Computed values

Formula & Space group & Method & Remark & Result \\
\hline
Sc2PdGa8 & P4/mmm, #123 & r²SCAN & metallic, and in good metals electrons carry most of the heat & Pugh's ratio B/G 2.33; vl 4.60 km/s; shear sound velocity 2.40 km/s; average sound velocity 2.69 km/s; TD 311 K; minimal lattice thermal conductivity (k_min) 0.79 W/mK \\
Sc2NbVO8 & Amm2, #38 & GAM & - & median of the optical transition energies 6.572 eV \\
MoRu4Ga3 & I4/mmm & r²SCAN & - & electric field gradient Vzz at Mo -0.32 ×10²¹ V/m²; EFG asymmetry parameter η at the Mo site 0.00; modulus of the molybdenum nuclear quadrupole coupling e²Qq/h 0.169 MHz; highest nuclear quadrupole resonance frequency of molybdenum 0.051 MHz; electric field gradient Vzz at Ru 2.43 ×10²¹ V/m²; EFG asymmetry parameter η at the Ru site 0.73 \\
La2NiBi4 & P-4m2 & r²SCAN+rVV10 & - & avg. Im ε_inter for λ from 800 to 2500 nm 29 \\
Zr2PdC & Cmcm, #63 & r²SCAN & - & Zr 4d projected DOS at the Fermi level (states/eV per Zr atom) 0.75; Pd 4d projected DOS at the Fermi level (states/eV per Pd atom) 0.23; C 2p projected DOS at the Fermi level (states/eV per C atom) 0.089 \\
Fr2S2 & Immm, #71 & r²SCAN+rVV10 & - & heat of formation -1.07 eV atom⁻¹ \\
Pb4PSbBr2 & P2/m, #10 & PET-OMat-S (machine-learned potential) & - & G_VRH 13.98 GPa; E_Hill 36.75 GPa; Poisson's ratio from the Hill-averaged bulk and shear moduli 0.315; polycrystalline longitudinal elastic wave velocity vl 2.669 km/s; speed of sound (shear waves, polycrystal) 1.388 km/s; θD from the mean sound velocity 144.7 K \\
Y7GaS5 & Cmcm, #63 & r²SCAN & - & volume per atom 22.7 Å^3/atom \\